[PBE] LiPtCu (P3m1, No. 156): volume of the unit cell (3 atoms) = 41.40 Å³, volume per atom = 13.80 Å³
[PET-OMat-S (machine-learned potential)] TaNbCN (Pmm2): cell volume V = 90.60 Å³, number of atoms in the cell = 8
[r²SCAN] CoNbN2 (P63mc, No. 186): unit cell volume (Z = 2) = 86.64 Å³, volume per atom = 10.83 Å³
[PET-OMAD-S (machine-learned potential)] In3Al3As4Sb2 (Cm, No. 8): volume of the conventional unit cell = 658.9 Å³, number of formula units Z = 2
[r2SCAN0] AgHg2GaTe4 (I-42m, No. 121): volume of the conventional unit cell (16 atoms) = 519.6 Å³, volume per atom = 32.47 Å³
[r²SCAN] La5In3O (I4/mcm, No. 140): unit-cell volume (36 atoms) = 1111 Å³
[PBEsol] Mg5Ni (P4/mmm, No. 123): conventional cell volume (6 atoms) = 115.9 Å³
[r²SCAN] SrSn2As2 (R-3m, No. 166): unit cell volume (hexagonal axes, Z = 3) = 420.1 Å³
[r²SCAN] K3Si3B2O10Cl (I-4, No. 82): cell volume V = 1039 Å³, number of formula units Z = 4
[r2SCAN+rVV10] ReF3 (Pm-3m, No. 221): volume of the conventional unit cell = 65.52 Å³, number of formula units Z = 1
[r²SCAN] calcium stannate (CaSnO3) (Pnma, No. 62): volume of the conventional unit cell = 247.4 Å³, number of atoms in the cell = 20
[PBE] HgSb (Pbca, No. 61): volume of the unit cell = 488.7 Å³, number of atoms in the cell = 16